wurtzite magnesium telluride (space group No. 186) by PBE+D3(BJ) -> cell volume 132.7 Å³, number of atoms in the cell 4, volume per atom 33.17 Å³
Sn3Si2 (space group No. 160) by DFT (r2SCAN) -> cell volume (hexagonal axes) 861.0 Å³, number of formula units Z 6, volume per atom 28.70 Å³
BaPbLu4O8 (space group No. 38) by MACE-MPA-0 (machine-learned potential) -> cell volume (Z = 2) 418.2 Å³
AgGa (space group R-3m) by DFT (r2SCAN) -> cell volume (hexagonal axes) 102.2 Å³, number of atoms in the cell 6
HfZr3Ru4Sb4 (space group P-43m) by DFT (r2SCAN) -> cell volume 250.9 Å³, number of formula units Z 1
WTiO4 (space group No. 14) by PET-OMat-S (machine-learned potential) -> cell volume (12 atoms) 138.9 Å³
pyrite-type GeN2 by r²SCAN+rVV10 -> cell volume 101.8 Å³, number of atoms in the cell 12, volume per atom 8.480 Å³
SrHfBr2 (space group No. 164) by PET-MAD-S 1.6 (machine-learned potential) -> cell volume (4 atoms) 99.13 Å³, volume per atom 24.78 Å³
Hf4ZrN4 (space group No. 87) by SevenNet-l3i5 (machine-learned potential) -> cell volume (Z = 2) 235.3 Å³, volume per atom 13.07 Å³
BaPdAs (space group No. 187) by PET-OMat-S (machine-learned potential) -> cell volume (3 atoms) 80.66 Å³
CuNbO3 (space group R-3) by PET-OMat-S+D3(BJ) (machine-learned potential) -> cell volume (hexagonal axes, 30 atoms) 341.6 Å³
LiCdSBr (space group No. 156) by DFT-PBEsol -> cell volume (Z = 1) 99.73 Å³, volume per atom 24.93 Å³